Computed values

According to DFT (r2SCAN), VWRhIr in I-4m2 has an incompressibility of 308 GPa.
According to DFT (r2SCAN), Ba4RhO6 in R-3c has an incompressibility of 86 GPa.
At the PET-OMAD-S (machine-learned potential) level, Ti4InSnC2 in P-6m2 shows an incompressibility of 131 GPa.
At the DFT-PBEsol level, In3BP4 in Pmm2 shows an incompressibility of 77 GPa.